First-principles data

r²SCAN run on AlB2-type TiB2 [P6/mmm], uniaxially strained by +1.2% along [1-100] finished: lowest zone-center optical phonon frequency (negative if imaginary) = 508.3 cm-1, EPC constant λ = 0.130, mean free path of electrons at 300 K = 36.99 nm
HSE06 run on Bi2AlI5 [P21/m] finished: calculated band gap = 1.59 eV
AMSET (r2SCAN's bands fitted to HSE06's, with spin-orbit coupling) run on AlZn2CuS4 [I-42m], temperature: 300, bands: hse06, carriers: holes, doping: 19 finished: AMSET hole drift mobility at T = 300 K = 24 cm²/(V s), AMSET hole mobility along the second-best axis at 300 K = 19 cm²/(V s), relative contribution of polar optical phonons to hole scattering in the pure crystal at 300 K = 96 %, intrinsic hole–polar-phonon scattering rate at 300 K = 62.6 per ps, μ_p from AMSET at 300 K and 10¹⁹ holes/cm³ = 17 cm²/(V s), σ (p = 10¹⁹ cm⁻³, 300 K, AMSET) = 28 S/cm
r²SCAN run on Co2CsS2 [I4/mmm] finished: mass density = 5.03 g/cm^3, signed distance to the hull of all other phases (positive above) = 46 meV per atom, cohesive energy = 3.93 eV atom⁻¹, electronic density of states at the Fermi level N(E_F) = 0.45 per eV per atom